First-principles data

## AsGa3InP3 [R3m], biaxial ε∥ = -1.5%, (0001) plane
rVV10 results
energy relative to the unstrained cell: 5.011 meV/atom
mean in-plane stress, positive in tension: -2.299 GPa

## In3S6Sc [R-3], (10-10) in-plane biaxial strain of +1%, no out-of-plane cell relaxation
PET-OMat-S (machine-learned potential) results
energy relative to the unstrained cell: 2.163 meV/atom
mean in-plane stress, positive in tension: 1.510 GPa

## BeS [P4_2/mnm], (001) in-plane biaxial strain of +4.5%, no out-of-plane cell relaxation
DFT-PBEsol results
energy relative to the unstrained cell: 33.34 meV/atom
mean in-plane stress, positive in tension: 7.651 GPa

## HgSnYb [P6_3mc], (0001) in-plane biaxial strain of +2%, no out-of-plane cell relaxation
DFT-HSE06 results
energy relative to the unstrained cell: 8.713 meV/atom
mean in-plane stress, positive in tension: 2.454 GPa

## chalcopyrite CuGaSe2 [I-42d], biaxial ε∥ = -0.5%, (100) plane
DFT-r2SCAN results
energy relative to the unstrained cell: 0.296 meV/atom
mean in-plane stress, positive in tension: -0.442 GPa

## Al3Bi2GaP2 [R3m], biaxial ε∥ = -1.5%, (0001) plane
DFT-r2SCAN results
energy relative to the unstrained cell: 4.929 meV/atom
mean in-plane stress, positive in tension: -2.081 GPa

## CCrN2Nb2 [Immm], biaxial ε∥ = -1.5%, (010) plane
DFT-HSE06 results
remark: doubtful
energy relative to the unstrained cell: 10.42 meV/atom

## C4H8N2O4 [C2/m], [100], [010] shear strain component = +3.6%
rVV10 results
energy relative to the unstrained cell: 0.436 meV/atom
shear stress: 0.416 GPa

## LaHS2 [P21/m], -3% uniaxial strain along [100]
DFT-PBEsol results
energy relative to the unstrained cell: 3.932 meV/atom
uniaxial stress, positive in tension: -1.898 GPa

## MgS4Se2Zn5 [P3m1], biaxial ε∥ = +2%, (0001) plane
DFT-r2SCAN results
energy relative to the unstrained cell: 7.096 meV/atom
mean in-plane stress, positive in tension: 2.615 GPa

## CN3Ti4 [Cmmm], +0.8% axial strain in the [010] direction
PET-OMAD-S (machine-learned potential) results
energy relative to the unstrained cell: 0.970 meV/atom
uniaxial stress, positive in tension: 4.061 GPa

## BrCl2In [C2/m], [010], [001] shear strain component = +1.5%
PET-OMat-S+D3(BJ) (machine-learned potential) results
energy relative to the unstrained cell: 0.156 meV/atom
shear stress: 0.114 GPa

## In2Al4P3Sb3 [P3m1], -2% biaxial strain in the (11-20) plane
DFT-PBEsol results
energy relative to the unstrained cell: 7.663 meV/atom
mean in-plane stress, positive in tension: -2.337 GPa

## pyrochlore Gd2O7Sn2, [110], [001] shear strain component = +1.8%
SevenNet-l3i5 (machine-learned potential) results
energy relative to the unstrained cell: 1.073 meV/atom
shear stress: 1.420 GPa

## AuGe4Ni4PdRh2 [I4mm], biaxial ε∥ = +1.6%, (001) plane
PET-OMAD-S (machine-learned potential) results
energy relative to the unstrained cell: 5.327 meV/atom
mean in-plane stress, positive in tension: 3.948 GPa

## double perovskite Ca3O6W, [100], [010] shear strain component = +2.25%
DFT-PBEsol results
energy relative to the unstrained cell: 1.395 meV/atom
shear stress: 1.565 GPa

## hcp Ru [P63/mmc], -1.6% biaxial strain in the (0001) plane
SCAN results
remark: doubtful
energy relative to the unstrained cell: 16.30 meV/atom

## Al2NP [P3m1], -0.5% biaxial strain in the (0001) plane
PET-OMAD-S (machine-learned potential) results
energy relative to the unstrained cell: 0.460 meV/atom
mean in-plane stress, positive in tension: -0.989 GPa

## As4CdHgSr4 [Cm], biaxial ε∥ = -0.5%, (001) plane
DFT-PBEsol results
energy relative to the unstrained cell: 0.384 meV/atom
mean in-plane stress, positive in tension: -0.443 GPa

## CoMnRhSi [F-43m], (001) in-plane biaxial strain of -3%, no out-of-plane cell relaxation
MACE-MPA-0 (machine-learned potential) results
energy relative to the unstrained cell: 32.66 meV/atom
mean in-plane stress, positive in tension: -15.06 GPa

## MoTe6V2 [C2/m], -1.5% axial strain in the [010] direction
DFT (LDA) results
energy relative to the unstrained cell: 2.126 meV/atom
uniaxial stress, positive in tension: -1.750 GPa

## SiGe3O8 [P-4], +2.4% biaxial strain in the (001) plane, other dimensions held
MACE-MPA-0 (machine-learned potential) results
energy relative to the unstrained cell: 3.197 meV/atom
mean in-plane stress, positive in tension: 1.265 GPa

## Ga3SbSe4Te2 [Cm], +0.8% axial strain in the [100] direction
DFT-r2SCAN results
energy relative to the unstrained cell: 0.226 meV/atom
uniaxial stress, positive in tension: 0.362 GPa

## MoNbS6V [Cm], biaxial ε∥ = +2%, (001) plane
HSE06+D3(BJ) results
energy relative to the unstrained cell: 12.01 meV/atom
mean in-plane stress, positive in tension: 5.576 GPa

## Rb2Zn2OSe2 [C2/m], +2% uniaxial strain along [100], other dimensions held
PET-OMat-S+D3(BJ) (machine-learned potential) results
energy relative to the unstrained cell: 2.533 meV/atom
uniaxial stress, positive in tension: 1.669 GPa

## Br5HfIRb2 [I4mm], [110], [001] shear strain component = +0.75%
DFT-PBEsol results
energy relative to the unstrained cell: 0.048 meV/atom
shear stress: 0.059 GPa

## GaS [R3m], biaxial ε∥ = -1.5%, (0001) plane
r²SCAN+D3(BJ) results
energy relative to the unstrained cell: 5.060 meV/atom
mean in-plane stress, positive in tension: -2.448 GPa

## AsW [Pnma], biaxial ε∥ = +3%, (001) plane
CHGNet 0.3.0 (machine-learned potential) results
energy relative to the unstrained cell: 10.83 meV/atom
mean in-plane stress, positive in tension: 3.187 GPa

## In3Al2P2Sb3 [R3m], +1.5% biaxial strain in the (0001) plane
DFT-PBEsol results
energy relative to the unstrained cell: 4.403 meV/atom
mean in-plane stress, positive in tension: 1.613 GPa

## Be3S4Te2Zn3 [P3m1], (0001) in-plane biaxial strain of +1.5%, no out-of-plane cell relaxation
PET-OMat-S (machine-learned potential) results
energy relative to the unstrained cell: 4.210 meV/atom
mean in-plane stress, positive in tension: 2.177 GPa

## BGaInP3 [P3m1], ε = -3% along [0001], all other strain components zero
AM05 results
energy relative to the unstrained cell: 11.88 meV/atom
uniaxial stress, positive in tension: -6.829 GPa

## CdMgS4Zn2 [P-42m], (001) in-plane biaxial strain of +2%, no out-of-plane cell relaxation
DFT-PBEsol results
energy relative to the unstrained cell: 7.293 meV/atom
mean in-plane stress, positive in tension: 2.631 GPa